r2SCAN+U run on Cu1 O4 Tc1(100) slab [I-4] finished: valence band maximum below the vacuum level = 6.8 eV
r2SCAN+U run on Ho2CuGe4O12 [P-1] finished: E_f = -2.4 eV per atom
derived from the RPA on the volume (on r2SCAN's orbitals) run on magnesium cyanamide [R-3m] finished: RPA mass density = 2.46 g/cm³
HSE06 run on O8 Pd4 Sr1 [R-3m] finished: electronic dielectric constant = 5.59, refraction index = 2.36, optical birefringence = 0.999, normal-incidence reflectivity from ε_∞ = 0.165, electronic polarizability = 28.6 Å³ per formula unit
r2SCAN run on barium germanate [P-62m] finished: E above hull = 77 meV/atom, cohesive energy per atom = 5.31 eV per atom, crystal density = 4.76 g/cm³; vs experiment: BaGeO3 (hexagonal): density 4.73 g/cm³
r2SCAN run on K1 O8 Pu1 S2 [P-1] finished: cell volume per atom = 13 Å³/atom
HSE06 run on Li1 Na1 Rb1 Sb1 [R3m] finished: calculated lowest direct band-gap energy E_dir = 0.676 eV
r2SCAN run on Ag4 Cu1 Sc5 [P4/mmm] finished: volume-specific absorption cross-section σ_abs/V of a small sphere in H₂O (400–700 nm) = 27 μm²/μm³, volume-specific absorption cross-section σ_abs/V of a small sphere in H₂O (700–1350 nm) = 10 μm²/μm³
r2SCAN+rVV10 run on C2H8NCl [P21/m] finished: valence-band hole effective mass at an angle of 19° to a = 4.0 mₑ, effective hole mass parallel to b = 5.5 mₑ, hole eff. mass (19° from ab-plane normal) = 15 mₑ
r2SCAN+D3(BJ)-ATM run on H2 Hf1 S1 Se1 [C2/m] finished: cell volume per atom = 20 Å³/atom
r2SCAN shifted to the HSE06 gap run on Ca2InSbO6 [P21/c] finished: refractive index (589 nm, nearly ⊥ ab plane) = 1.94, RI at 589 nm (along b) = 1.95, index of refraction at 589 nm along a principal axis tilted 8° from a = 1.96
PBEsol run on Bi1 Pt8 Sc2 [P4/mmm] finished: E_f = -0.8 eV per atom
r2SCAN run on In1 Mo1 Zr2(110) slab [Fm-3m] finished: surface energy σ = 1.8 J/m²
r2SCAN+rVV10 run on Br2 Ca1 Cl4 Pb2 [Cm] finished: cell volume per atom = 31 Å³/atom
r2SCAN run on Pd3PtSi2 [Pmc21] finished: 4d-projected local density of states at the Fermi level per eV per palladium atom = 0.090, 5d-projected local density of states at the Fermi level per eV per platinum atom = 0.14, 3p-projected local density of states at the Fermi level per eV per silicon atom = 0.21
r2SCAN, for one domain at 0 K run on MgSnN2 [Pna21] finished: magnitude of the longitudinal piezoelectric coefficient d_33 along c = 8.8 pC/N
r2SCANh run on GaAlTe2 [Cmc21] finished: calculated smallest direct band-gap energy E_g,dir = 2.44 eV, calculated electronic band gap E_g with SOC included = 2.36 eV, crystal density = 4.47 g/cm³, energy relative to competing phases = -3 meV/atom
r2SCAN+U run on Ca1 O6 Ta1 U1 [P-31c] finished: U magnetic moment = 0.90 μB
r2SCAN+rVV10 run on a-Si0.36Ca0.35Al0.29Ox (remark: a learned potential made the glass) finished: ion-clamped dielectric constant = 2.68, static relative permittivity = 8.30
HSE06+SOC run on Ba5 O2 P2 [Ima2], holes finished: maximum power factor divided by relaxation time at 300 K = 10 ×10¹⁰ W/(m K² s), maximum power factor divided by relaxation time at 600 K = 15 ×10¹⁰ W/(m K² s), maximum power factor divided by relaxation time at 900 K = 18 ×10¹⁰ W/(m K² s)
PBEsol run on Pd2HfGe2 [I4/mmm], on the lattice of Co2HfGe2 finished: calculated E_gap = 0.0 eV
PBEsol run on Al5 Cu2 Ni2 Rh1 [P4mm], ε_biax = +1% in the (001) plane finished: calculated E_gap = 0.0 eV
mBEEF run on IrO2 [P42/mnm], -2.4% biaxial strain in the (110) plane finished: DOS near E_F (about ±0.2 eV) = 0.460 states/eV per atom
r2SCAN+rVV10 with HSE06 band edges run on orthorhombic ScAlN2(110) [wurtzite (10-10)] covered by hexagonal CdS(11-20) finished: valence-band edge of the film above that of the substrate = -0.0375 eV, conduction-band edge of the film above that of the substrate = -2.06 eV